DFT results

Within VASP (PBEsol with hybrid band edges), GaAs with 10^18.02 beryllium dopant atoms per cubic centimetre, synthesized at 800 °C with the anion share set to 0.35 is found to have a log₁₀(p/cm⁻³) of 17.98, a log₁₀(compensating charge density/cm⁻³) of 13.47, a log₁₀ of the solute saturation concentration in cm⁻³ of 19.78 and a dopant chemical potential relative to saturation of -0.758 eV.